Simulation summary

r2SCAN+rVV10 gives intermetallic LaSc26Bi13 [P4mm, tetragonal] (remark: the magnetic order is undecided) a net magnetic moment of 7.59 μB/formula unit. GGA-PBE gives V4Co6BGe6 [P-31m, trigonal] (remark: another spin order may be lower) a net magnetic moment of 2.94 μB/formula unit. HSE gives Ba3ZnMn2O6 (barium zinc manganese oxide) [C2, monoclinic] a net magnetic moment of 0.00 μB/formula unit. r²SCAN predicts that IrAlGe (iridium aluminum germanide) [F-43m, cubic] has a net magnetic moment of 0.00 μB/formula unit.